CrPd$_{5}$Bi (space group P4/mmm) by r2SCAN meta-GGA → mean Bader charge (Cr) 1.01 e, mean Bader charge (Pd) -0.32 e, mean Bader charge (Bi) 0.57 e
Ti$_{4}$FeRh (space group P4/mmm) by PET-OMat-S (machine-learned potential) → volume 15 Å³/atom